{"compound": "HgCd3Se4", "space_group": "P-43m", "system": "Se vacancy", "method": "DD-RSH-CAM", "transition level above valence band (+2/0) [eV]": 1.22, "transition level below conduction band (+2/0) [eV]": 0.22}
{"compound": "C6H12CaO14P2", "space_group": "P-1", "method": "r²SCAN+rVV10", "nearest neighbours (H–O) [Å]": 0.97, "nearest neighbours (H–C) [Å]": 1.08, "nearest neighbours (C–O) [Å]": 1.24, "nearest neighbours (C–C) [Å]": 1.33, "nearest neighbours (P–O) [Å]": 1.48, "nearest neighbours (Ca–O) [Å]": 2.25}
{"compound": "MnSmSbO", "space_group": "P4/nmm", "method": "r²SCAN", "remark": "4f levels left out; 4f moments left out", "gap slope with pressure [meV/GPa]": -7.7, "calculated gap slope with log volume [eV]": 0.53, "calculated least direct gap slope with log volume [eV]": 0.91, "log moment slope with log volume": 0.32, "hydrostatic bulk modulus [GPa]": 68.6}
{"compound": "CsAcS₂O₈", "space_group": "P2₁/m", "method": "r²SCAN", "energy above hull [meV/atom]": 0.0, "cohesive energy [eV/atom]": 5.05, "density [g/cm³]": 4.62, "formation energy with spin-orbit coupling [eV/atom]": -2.310}
{"compound": "Lu₂SrSe₄", "space_group": "Pnma", "method": "r²SCAN+rVV10 shifted to the HSE06 gap", "refractive index at 589 nm (along a)": 2.63, "refractive index at 589 nm (along b)": 2.70, "refractive index at 589 nm (along c)": 2.68}
{"compound": "Nb₀.₉Ga₀.₁O₂.₄–4H-SiC interface", "method": "dielectric-dependent PBE0", "remark": "a learned potential made the glass", "calculated insulator gap [eV]": 5.408}
{"compound": "alpha-Ge", "system": "Sn_Ge–In_Ge pair", "method": "HSE", "binding energy (positive if they attract) (Fermi level at the valence band's top) [eV]": -0.16, "binding energy (positive if they attract) (Fermi level at mid-gap) [eV]": -0.16, "binding energy (positive if they attract) (Fermi level at the conduction band's bottom) [eV]": -0.16, "binding energy (positive if they attract) (between neutral defects) [eV]": -0.16}
{"compound": "VCu₃Se₄", "space_group": "Imm2", "method": "r²SCAN-L", "calculated band gap [eV]": 0.0}
{"compound": "Rb2BaPaS4", "space_group": "P2/m", "method": "r²SCAN+rVV10", "sizes of spin moments (with spin-orbit coupling, Pa) [μB]": 0.85, "net spin moment (with spin-orbit coupling) [μB per formula unit]": 0.93}
{"compound": "Ca7Ga3N2", "space_group": "Cmmm", "method": "r²SCAN", "density [g/cm³]": 3.11, "energy above competing phases [meV/atom]": 19, "cohesive energy [eV/atom]": 3.43, "states at Fermi level [per eV per atom]": 0.46}
{"compound": "Sr2Ag3US6", "space_group": "C2/m", "method": "r²SCAN", "volume [Å³/atom]": 24}
{"compound": "Ga₂AgPdSr", "space_group": "I4̄m2", "method": "r²SCAN", "states at the Fermi level [per eV per atom]": 0.42}
{"compound": "Al₃Zn", "space_group": "I4/mmm", "method": "WC", "density of states within about 0.2 eV of the Fermi level [states/eV per atom]": 0.370, "mean Fermi velocity [10⁵ m/s]": 14.36}
{"compound": "Mg2Rh5GeSi2", "space_group": "P4/mbm", "method": "r²SCAN", "nearest neighbours (Rh–Si) [Å]": 2.34, "nearest neighbours (Rh–Ge) [Å]": 2.62, "nearest neighbours (Mg–Si) [Å]": 2.66}
{"compound": "yttrium antimonide (100) (Fm3̄m) grown on Cu₃Sn(021) (Pmmn)", "method": "r²SCAN+rVV10", "work of separation [J/m²]": 1.37, "shortest distance across [Å]": 2.58, "contact potential [eV]": -0.47}
{"compound": "VNbCP", "space_group": "P6₃mc", "method": "r²SCAN", "field gradient Vzz (Nb) [×10²¹ V/m²]": 1.27, "field gradient's asymmetry (Nb)": 0.00, "quadrupole coupling size (Nb) [MHz]": 9.82, "highest NQR line (Nb) [MHz]": 1.64, "field gradient Vzz (V) [×10²¹ V/m²]": 0.27, "field gradient's asymmetry (V)": 0.00}